Crystal, Space group, Case, Method, Remark, Result, lab value
amorphous 80.2SiO2·10.2Ta2O5·6Y2O3·3.6Al2O3, -, -, HSE, a learned potential made the glass, calculated gap with tail states 5.233 eV, -
LaAcInN3, P21/m, -, r²SCAN, -, field gradient Vzz (La) -16.0 ×10²¹ V/m²; field gradient's asymmetry (La) 0.28; quadrupole coupling size (La) 79.9 MHz; highest NQR line (La) 17.0 MHz; field gradient Vzz (In) 9.55 ×10²¹ V/m²; field gradient's asymmetry (In) 0.59, -
Fe8P2Sb5As, Cm, -, GGA-PBEsol, doubtful, density of states within about 0.4 eV of the Fermi level 0.811 states/eV per atom; spin polarisation near the Fermi level -14.99 %; largest spin moment on one atom 0.887 μB, -
alpha-silicon nitride, -, point defect Ta_i, HSE, -, transition level above valence band (+3/+2) 1.99 eV; transition level below conduction band (+3/+2) 4.14 eV; transition level above valence band (+2/+1) 2.71 eV; transition level below conduction band (+2/+1) 3.43 eV; transition level above valence band (+1/-1) 4.67 eV; transition level below conduction band (+1/-1) 1.46 eV, -
RbAg2TlSe2, P-3m1, -, TPSSh, -, volume 28.0 Å³ per atom, -
15R-ZnS, R3m, +1.5% biaxial strain in the (0001) plane, HSE, doubtful: a label or description may not fit the structure that was computed, calculated band gap 3.33 eV, unstrained ZnS (phase not stated): band gap = 3.54 eV (298 K)
SrCa4Te5, I4/mmm, temperature: 600 K, r²SCAN+rVV10, -, median free path (heat carriers) 23 nm; median speed (heat carriers) 1.9 km/s; median lifetime (heat carriers) 12 ps, -
cubic pyrochlore silver antimonate, -, mobile electrons, HSE06+SOC, -, Seebeck coefficient at 600 K (doping 1e+18 per cm³) -413 μV/K; Seebeck coefficient at 600 K (doping 1e+19 per cm³) -221 μV/K; Seebeck coefficient at 600 K (doping 1e+20 per cm³) -74 μV/K, -